Simulation summary

| formula | space group | system | theory | result |
|---|---|---|---|---|
| AlCrO2 | R-3m | - | DFT-HSE06 | max. atomic moment 3.02 Bohr magnetons; μ_0M_s 0.00 T |
| AuCaO₂ | No. 12 | - | DFT-r2SCAN | effective longitudinal optical phonon frequency 40 meV |
| C14H14CdN2O5 | P-1 | - | r2SCAN+rVV10 | 24 component of the elastic stiffness tensor in Voigt notation -14.7 GPa; 25 component of the elastic stiffness tensor in Voigt notation -6.6 GPa; 26 component of the elastic stiffness tensor in Voigt notation -1.0 GPa; 34 component of the elastic stiffness tensor in Voigt notation -13.0 GPa; 35 component of the elastic stiffness tensor in Voigt notation -4.2 GPa; 36 component of the elastic stiffness tensor in Voigt notation 1.5 GPa |
| CuNi | No. 187 | at the lattice parameters of PdCu | AM05 | density of states N(E) averaged over approximately EF ± 0.2 eV 1.292 states/eV per atom; avg. Fermi velocity vF 2.361 10⁵ m/s; spin polarisation in the vicinity of the Fermi level -50.36 %; maximum local spin moment 0.290 Bohr magnetons |